Q: What does r2SCAN+rVV10 give for LuCl₃ in Cmcm, orthorhombic?
A: The lowest optical vibration at Γ is 63 cm⁻¹ and the highest vibration at Γ, with the longitudinal shift is 291 cm⁻¹.

Q: What does r²SCAN give for CsH₂P₃O₉ in P1, triclinic?
A: The calculated least direct gap is 6.24 eV.